r2SCAN predicts that CuTaTe₆W₂ (Cmc2₁, orthorhombic) has a D_calc of 9.18 g/cm³ and a cohesive energy Ec of 4.28 eV atom⁻¹. r2SCAN+rVV10 predicts that amorphous Zn72Sn28 oxide (remark: a learned potential made the glass) has a material density of 5.966 g/cm³, a Young modulus of 104.583 GPa, a cation coordination number (mean) of 4.694, an average bond length of 2.016 Å and a formation energy E_f of -1.633 eV atom⁻¹. r2SCAN+U gives Ni₁₅O₅₆PbTlY₁₅ (C2/m, monoclinic) a D_calc of 6.09 g/cm³. r2SCAN+U predicts that AlFeLi₂O₄ (Pc, monoclinic) has a D_calc of 3.15 g/cm³ and an E_compound − E_competing phases of 34 meV atom⁻¹. r2SCAN predicts that Cu₅LiNb₂S₈ (I-4m2, tetragonal) has a D_calc of 3.72 g/cm³, an E_compound − E_competing phases of 13 meV atom⁻¹ and a cohesive energy Ec of 4.39 eV atom⁻¹. r2SCAN+rVV10 predicts that amorphous Zr91Hf9 oxide (remark: a learned potential made the glass) has a material density of 5.953 g/cm³, a Young modulus of 153.481 GPa, a cation coordination number (mean) of 6.551, an average bond length of 2.133 Å and a formation energy E_f of -3.676 eV atom⁻¹. a learned potential predicts that melt-quenched amorphous AlSiTiON (23.3 at.% Al, 15.5 at.% Si, 2 at.% Ti, 37.3 at.% O and 21.9 at.% N) has a mass density ρm of 2.899 g/cm³, an atomic density (N) of 84.553 atoms/nm³ and a mean coordination number (CN) of cations of 4.219. r2SCAN gives Be₂Te₃Zn (Imm2, orthorhombic) a D_calc of 5.27 g/cm³, an E_compound − E_competing phases of 11 meV atom⁻¹ and a cohesive energy Ec of 3.14 eV atom⁻¹. r2SCAN predicts that Al₂In₃S₆Sb (C2/m, monoclinic) has a D_calc of 4.462 g/cm³, an average nearest-neighbor distance ⟨dNN⟩ of 2.631 Å, a cell length a of 6.419 Å, a lattice parameter b of 11.05 Å, a c of 7.769 Å and a β angle of the conventional unit cell of 105.7 degrees. r2SCAN+rVV10 gives melt-quenched amorphous SiSrCaON (25.9 at.% Si, 14.5 at.% Sr, 3.5 at.% Ca, 28.6 at.% O and 27.5 at.% N) (remark: a learned potential made the glass) a material density of 3.48 g/cm³. r2SCAN+rVV10 predicts that melt-quenched amorphous boron magnesium silicon calcium oxide (Mg/(B+Mg+Si+Ca) = 0.26, Si/(B+Mg+Si+Ca) = 0.13, Ca/(B+Mg+Si+Ca) = 0.1) (remark: a learned potential made the glass) has a material density of 2.532 g/cm³, a Young modulus of 69.672 GPa, a cation coordination number (mean) of 4.055, an average bond length of 1.783 Å and a formation energy E_f of -2.804 eV atom⁻¹. r2SCAN+rVV10 gives amorphous As14Ge11Se48Te27 (remark: a learned potential made the glass) a material density of 4.693 g/cm³, a Young modulus of 14.895 GPa, an average coordination number Z of 2.377, an average bond length of 2.492 Å and a formation energy E_f of -0.037 eV atom⁻¹. PBEsol gives CoMnP₂Sr (I-4m2, tetragonal) a D_calc of 5.470 g/cm³, an average nearest-neighbor distance ⟨dNN⟩ of 2.384 Å, a cell length a of 3.781 Å, a c of 11.19 Å and a ⟨dNN⟩ (Co site, 4-fold coordination) of 2.188 Å. r2SCAN+rVV10 predicts that melt-quenched amorphous HfO (atomic ratio Hf:O = 33.3:66.7) (remark: a learned potential made the glass) has a material density of 9.55 g/cm³. r2SCAN+rVV10 predicts that amorphous Si62Mg17Y11Al10 oxynitride with 56% N (remark: a learned potential made the glass) has a material density of 3.21 g/cm³. r2SCAN gives Mn2CoZn (Pm-3m) a D_calc of 7.46 g/cm³, an E_compound − E_competing phases of 13 meV atom⁻¹, a cohesive energy Ec of 3.34 eV atom⁻¹ and an electronic density of states at the Fermi level N(EF) of 0.41 per eV per atom. r2SCAN+rVV10 gives melt-quenched amorphous tin gallium hafnium silicon oxide (Ga/(Sn+Ga+Hf+Si) = 0.2, Hf/(Sn+Ga+Hf+Si) = 0.1, Si/(Sn+Ga+Hf+Si) = 0.08) (remark: a learned potential made the glass) a material density of 6.30 g/cm³. r2SCAN gives Ba₂Ga₇Rh (P-4m2, tetragonal) a D_calc of 6.60 g/cm³. r2SCAN predicts that SnO₂ (tin(IV) oxide) (Pnma, orthorhombic) has a D_calc of 6.327 g/cm³, an average nearest-neighbor distance ⟨dNN⟩ of 2.051 Å, a cell length a of 10.10 Å, a lattice parameter b of 3.194 Å, a c of 4.908 Å and a ⟨dNN⟩ (Sn site, 6-fold coordination) of 2.077 Å. Measurements on SnO2 (cassiterite, P42/mnm) find a density of 6.9 g/cm³ (specific gravity). r2SCAN+rVV10 predicts that melt-quenched amorphous S-Sb-Ge (38 at.% Sb and 23 at.% Ge, balance S) (remark: a learned potential made the glass) has a material density of 4.60 g/cm³. r2SCAN+rVV10 predicts that melt-quenched amorphous Te-Si-As (36 at.% Si and 24 at.% As, balance Te) (remark: a learned potential made the glass) has a material density of 4.280 g/cm³, a Young modulus of 26.647 GPa, an average coordination number Z of 2.967, an average bond length of 2.486 Å and a formation energy E_f of 0.046 eV atom⁻¹. r2SCAN predicts that AgMn₂Zn₉ (P4/mmm, tetragonal) has a D_calc of 7.85 g/cm³, an E_compound − E_competing phases of 15 meV atom⁻¹, a cohesive energy Ec of 1.95 eV atom⁻¹ and an electronic density of states at the Fermi level N(EF) of 0.29 per eV per atom. r2SCAN+rVV10 predicts that amorphous Al77Si23 oxide (remark: a learned potential made the glass) has a material density of 2.957 g/cm³, a Young modulus of 135.029 GPa, a cation coordination number (mean) of 4.509, an average bond length of 1.779 Å and a formation energy E_f of -3.136 eV atom⁻¹. r2SCAN predicts that CdCo₃S₄ (P-43m, cubic) has a D_calc of 4.38 g/cm³, an E_compound − E_competing phases of 48 meV atom⁻¹ and a cohesive energy Ec of 3.92 eV atom⁻¹. r2SCAN predicts that B₂Mo₃ (P4/mbm, tetragonal) has a D_calc of 9.05 g/cm³, a cohesive energy Ec of 6.25 eV atom⁻¹ and an electronic density of states at the Fermi level N(EF) of 0.467 per eV per atom. When B2Mo3 (P4/mbm) is measured, the density is 9.07 g/cm³ (tetragonal, theoretical density). r2SCAN+rVV10 gives amorphous Ti57La28Bi9Pb6 oxide (remark: a learned potential made the glass) a material density of 5.515 g/cm³, a Young modulus of 85.291 GPa, a cation coordination number (mean) of 6.086, an average bond length of 2.207 Å and a formation energy E_f of -3.235 eV atom⁻¹. HSE06+D3 gives B₃Ga₂N₆Sc (P-62m, hexagonal) a D_calc of 2.964 g/cm³, an average nearest-neighbor distance ⟨dNN⟩ of 1.712 Å, a cell length a of 5.176 Å, a c of 7.266 Å and a ⟨dNN⟩ (Sc site, 3-fold coordination) of 1.825 Å. r2SCAN predicts that In4Sb3Bi (P-43m) (+4.5% biaxial strain in the (001) plane) has a D_calc of 5.737 g/cm³, an average nearest-neighbor distance ⟨dNN⟩ of 2.894 Å, a shortest bond length from In to its first coordination sphere of 2.886 Å, a longest In–neighbour distance in the first coordination sphere of 2.939 Å and a strain along the (001) plane normal of -5.051 %. r2SCAN predicts that C₃₁Np₁₆Zr₁₆ (R3m, rhombohedral) (spin polarisation off) has a D_calc of 10.73 g/cm³, a cohesive energy Ec of 6.64 eV atom⁻¹ and an electronic density of states at the Fermi level N(EF) of 1.633 per eV per atom. r2SCAN+rVV10 predicts that melt-quenched amorphous Si-Te-O (cation ratio Si:Te = 10:90) (remark: a learned potential made the glass) has a material density of 5.38 g/cm³. r2SCAN gives a-Co-Fe-B-Si (27 at.% Fe, 24 at.% B and 14 at.% Si, balance Co) (remark: a learned potential made the glass) a material density of 7.145 g/cm³, an average coordination number Z of 11.8, an average bond length of 2.397 Å and a formation energy E_f of -0.088 eV atom⁻¹. r2SCAN gives CGe₆PbSi₆ (Cm, monoclinic) a D_calc of 4.794 g/cm³, an average nearest-neighbor distance ⟨dNN⟩ of 2.287 Å, a cell length a of 16.80 Å, a lattice parameter b of 3.849 Å, a c of 9.527 Å and a β angle of the conventional unit cell of 112.1 degrees.